Calculated properties

formula  symmetry  functional  result
RbKSn4  Imm2, orthorhombic  r²SCAN  cell volume 408.4 Å³; number of formula units Z 2; volume per atom 34.03 Å³
ordered Na0.5Li0.5BaAs  P-62m, hexagonal  PBE  cell volume (18 atoms) 532.4 Å³; volume per atom 29.58 Å³
Nd2SeS2  Pnma  r2SCAN+rVV10  cell volume 489.4 Å³; number of atoms in the cell 20
Ir  -  PBEsol  cell volume (4 atoms) 56.32 Å³
K2NiF4-type Ca2SiO4  -  rigid-ion Morse (force field)  cell volume 154.0 Å³; number of formula units Z 2
Ca2Y2CBi2  P-6m2, hexagonal  PBEsol  cell volume 204.8 Å³; number of formula units Z 1
Mg3Os2P2  Cmcm, orthorhombic  r²SCAN  cell volume 452.5 Å³; number of formula units Z 4
MgHg2Zn2S5  Imm2, orthorhombic  LDA+U  cell volume 428.1 Å³; number of formula units Z 2